First-principles data

Formula  Symmetry  System  Functional  DC dielectric constant specified in the AMSET settings  Effective phonon energy for polar optical scattering [meV]
Ga$_2$InRu  #31  temperature: 300, bands: hse06, carriers: holes, doping: 19  phonons at Γ and the response to a field (r²SCAN+rVV10)  31.9  28
PtS$_2$  #164  temperature: 600, bands: hse06, carriers: holes, doping: 19  phonons at Γ and the response to a field (r²SCAN+rVV10)  16.2  40